| Compound | Symmetry | Functional | Unit cell volume [Å³] | Number of atoms in the cell |
|---|---|---|---|---|
| Ni$_2$CoZr | P4/mmm, tetragonal | r²SCAN | 51.20 | 4 |